Simulation summary

## BeAlH$_5$ (#15)
DFT-HSE06 results
computed electronic band gap: 4.81 eV

## BaMn$_2$CmO$_5$ (#123)
DFT-HSE06 results
computed electronic band gap: 0.00 eV

## BaCaSn, thin (001)-oriented layer, thickness ≈ 10 Å, Sr substituted for the outermost Ba
DFT-PBEsol results
computed electronic band gap: 0.29 eV

## NaVO2 (C2/m)
DFT-HSE06 results
computed electronic band gap: 2.47 eV